First-principles data

At the r2SCAN+rVV10 level, F4̄3m SiC(111)B deposited on R3̄m Ca₂Pt₃O₈(0001) shows a work of interfacial separation of 1.91 J/m2, a d_min (film–substrate) of 1.72 Å and a dipole-induced potential shift at the interface of 3.38 eV.

At the HSE06 level, the silver protactinium niobium oxide AgPa₂NbO₈ [I4̄, tetragonal] shows a theoretical direct band gap of 3.53 eV, a theoretical Eg (with SOC) of 3.29 eV and a theoretical minimum vertical band gap in the presence of SOC of 3.38 eV.

According to r2SCAN, the cobalt nickel germanide CoNi₉Ge₂ [P4/mmm, tetragonal] has an unscreened intraband plasma energy of 2.83 eV, a minimum unscreened plasma energy over polarizations of 2.29 eV, a lowest bulk plasmon energy of 17.57 eV, a negative of the ratio of the real to the imaginary part of the permittivity at 633 nm of 0.55, an αs (opaque sample) of 31 % and a luminous transmittance T_lum for a 10 nm thin film of 19 %.

According to r2SCAN+rVV10, F4̄3m GaP(110) deposited on Fm3̄m NaF(100), coincidence cell 2 has a work of interfacial separation of 0.261 J/m2, a d_min (film–substrate) of 1.94 Å and a dipole-induced potential shift at the interface of 0.933 eV.

At the CAM-B3LYP level, the hafnium platinum nickel germanide Hf₂PtNiGe₂ [R3m, rhombohedral] shows a softest optical mode frequency at q = 0 (negative if unstable) of 90.30 cm⁻¹.

At the r2SCAN level, the strontium zirconium oxide Sr₄Zr₃O₁₀ [I4/mmm, tetragonal] shows an incompressibility of 147 GPa.

At the r2SCAN+rVV10 level, the silver rhenium chloride AgReCl₄ [P1̄, triclinic] shows an electric field gradient (EFG) Vzz at silver nuclei of 5.29 ×10²¹ V/m², an EFG asymmetry parameter η at the Ag site of 0.42, an electric field gradient (EFG) Vzz at rhenium nuclei of 52.1 ×10²¹ V/m², an EFG asymmetry parameter η at the Re site of 0.17, a magnitude of the Re quadrupole coupling constant of 2442 MHz and a highest zero-field quadrupole resonance frequency of the Re nuclei of 728 MHz.

According to G₀W₀@r2SCAN, the beryllium silicide Be₅Si₃ [Cmcm, orthorhombic] (start: r²SCAN) has an inelastic lifetime τ of 2 eV electrons in the G0W0 approximation of 10.7 fs, an electron inelastic mean free path λ at 2 eV in the G0W0 approximation of 6.2 nm, a hot-hole lifetime at 2 eV (G0W0) of 9.6 fs, a G0W0 hole inelastic mean free path at 2 eV of 7.9 nm and an electron inelastic mean free path λ at 5 eV in the G0W0 approximation of 2.1 nm.

At the r2SCAN level, the calcium gallium oxide Ca₃Ga₄O₉ [Cmm2, orthorhombic] shows a percent change in lattice parameter a per 1% change in volume of 0.28, a relative change in lattice constant b (%) for a volume expansion of 1% of 0.37 and a percentage lattice strain Δc/c at 1% volume dilatation of 0.34.

At the MACE-MPA-0 (machine-learned potential) level, Na3BrI2 [P1] (P1 order with 50% unlike pairs) shows a shear modulus (VRH average) of 1.22 GPa, an aggregate Young's modulus Y (VRH) of 3.53 GPa, a highest Γ-point phonon frequency of the simulation cell of 171.5 cm⁻¹, an energy difference ΔE with respect to the Imm2 ordered configuration of 1.670 meV/atom, a ν_VRH of 0.453 and a longitudinal wave speed cL in a polycrystal of 2.320 km/s.

According to PBEsol, Nb substituting for V in VMnCoSi [F-43m] (1 in 8) has a N(E) within ~0.4 eV of EF of 0.830 states/eV per atom, a spin polarization P close to the Fermi level of 45.99 %, a total magnetic moment per cell of 7.372 Bohr magnetons and a highest spin moment of any atom of 0.684 Bohr magnetons.

At the r2SCAN with HSE06 band edges level, silver-site strontium (SrAg) in Ag2 Ge1 Se4 Zn1 [I4̄, tetragonal] (Wyckoff position 2c at (0, 0.5, 0.25), growth conditions giving the defect its lowest formation energy) shows a formation energy E_f of the defect with charge +1 for a Fermi level at the top of the valence band of 0.27 eV, a formation energy E_f of the defect with charge 0 for a Fermi level at the top of the valence band of 1.52 eV and a formation energy E_f of the defect with charge -1 for a Fermi level at the top of the valence band of 3.14 eV.

At the r2SCAN+D3(BJ) level, Hf1 S2 Se6 Sn3 [Pm, monoclinic] shows a theoretical gap between the highest occupied and lowest unoccupied levels of 0.000 eV.

At the LDA level, the mercury selenide HgSe [P6₃/mmc, hexagonal] (remark: doubtful: it relaxed to a cell whose proportions differ from the given one's by over 8%) shows a N(E) within ~0.2 eV of EF of 0.372 states/eV per atom and a ⟨vF⟩ of 3.194 10⁵ m/s.

According to r2SCAN, ScMg2Zn6 [P6/mmm] has a ratio of absorption cross-section to particle volume for a small sphere suspended in water at wavelengths of 400 to 700 nm of 14 μm²/μm³ and a ratio of absorption cross-section to particle volume for a small sphere suspended in water at wavelengths of 700 to 1350 nm of 2.6 μm²/μm³.

At the PBEsol level, Ba2 H1 O3 V1 [Immm, orthorhombic] (at 12 gigapascals) (remark: doubtful: it relaxed to a cell whose proportions differ from the given one's by over 8%) shows a magnetic moment of 0.0 μB/atom.

At the r2SCAN+rVV10 level, calcium-site sodium (NaCa) in intermetallic Ca₂PdAl₃ [P6₃/mmc, hexagonal] (1/12 substitution) shows a substitution energy E_sub of 1.0 eV.

According to r2SCAN, a (100) slab of monoclinic NiP₂ (top layer P, then Ni) has a WF of 5.0 eV.

According to LDA, OsSi2 [P4/mmm] (remark: doubtful) has a ⟨vF⟩ of 4.523 10⁵ m/s.

According to HSE06, ordered MgSe₀.₈S₀.₂ [Cmc2₁, orthorhombic] has a theoretical electronic band gap of 3.7 eV.

According to r2SCAN, Cu1 Ga1 Ge1 S4 [I4̄, tetragonal] has a frequency of the most intense Raman mode of 314 cm⁻¹, an area percentage of the strongest Raman peak of 41, a Raman efficiency dS/dΩ of the most intense line of 5500 ×10⁻⁹ per cm per sr, a Raman efficiency (total) of 14000 ×10⁻⁹ per cm per sr and an average high-frequency dielectric constant ε∞ of 7.03.

At the r2SCAN+rVV10 level, a-SnInWZnOx (Sn:In:W:Zn = 68:18:8:6) (remark: a learned potential made the glass) shows an electronic dielectric constant of 4.34 and a static dielectric constant of 16.4.

According to rVV10, a two-dimensional (2D) nanosheet of tantalum sulfide Ta₂S [P4/nmm, tetragonal] (1-layer) has a formation enthalpy of -0.5 eV/atom.

At the r2SCAN level, Bi2Ge3O9 [P63/m] shows a m* of holes parallel to the (001) plane of 1.7 m0 and a hole eff. mass (c direction) of 1.7 m0.

According to r2SCAN, intermetallic SrAu₃In₃ [Pmmn, orthorhombic] has a L* value of 82, a CIE 1976 a* coordinate of 6, a colour coordinate b* of 0.00 and a CIELAB chroma C* of 6.

According to HSE06 with spin–orbit coupling, TlSe-type In₀.₅Ga₀.₅Te [I4/mcm, tetragonal] has an intrinsic carrier conc. (T = 300 K) of 5.7e+18 cm⁻³, an intrinsic carrier conc. (T = 600 K) of 2.2e+19 cm⁻³ and an intrinsic carrier conc. (T = 900 K) of 4.4e+19 cm⁻³.

According to r2SCAN+U, RbCuMn2Cl7 [I-4m2] has a saturation magnetisation μ_0M_s of 0.40 T and a spin polarization ratio at the Fermi level of 100 %.

According to r2SCAN, the sodium zinc platinum oxide Na₂ZnPt₂O₆ [C2/m, monoclinic] has a 3d-projected electron count per Zn site in the occupied bands of 9.9, a VBM-referenced center of mass of the occupied Zn 3d partial DOS of -4.43 eV, a 5d-projected electron count per Pt site in the occupied bands of 7.7, a VBM-referenced center of mass of the occupied Pt 5d partial DOS of -3.38 eV, a 2p-projected electron count per O site in the occupied bands of 5.0 and a VBM-referenced center of mass of the occupied O 2p partial DOS of -3.36 eV.

According to r2SCAN+rVV10 shifted to the HSE06 gap, Ge1 K1 Se3 Tl1 [C2/m, monoclinic] has a theoretical optical absorption onset relative to Eg of 0.39 eV, a photon energy at which the direct absorption coefficient reaches 10 μm⁻¹ of 2.53 eV, a direct optical absorption coefficient α at λ = 589 nm of 0.00 per μm and an ideal solar cell efficiency η (thickness L = 0.5 μm, direct absorption) of 14.0 %.

At the HSE06 with spin–orbit coupling level, the palladium bismuth sulfide Pd₃Bi₂S₂ [C2/m, monoclinic] shows an intrinsic Seebeck coefficient at 300 K with DOS scattering of -10 μV/K, an intrinsic Seebeck coefficient at 600 K with DOS scattering of -13 μV/K and an intrinsic Seebeck coefficient at 900 K with DOS scattering of -13 μV/K.

At the r2SCAN+rVV10 level, C₁₃H₁₀Cl₂O₃S [P1̄, triclinic] shows a theoretical electronic band gap of 3.9 eV.

At the r2SCAN level, intermetallic Hf₂MnCu [P4/mmm, tetragonal] shows a magnitude of the Mn quadrupole coupling constant of 3.18 MHz, a highest zero-field quadrupole resonance frequency of the Mn nuclei of 0.954 MHz, an electric field gradient (EFG) Vzz at copper nuclei of -1.03 ×10²¹ V/m², an EFG asymmetry parameter η at the Cu site of 0.00, a magnitude of the Cu quadrupole coupling constant of 5.46 MHz and a highest zero-field quadrupole resonance frequency of the Cu nuclei of 2.73 MHz.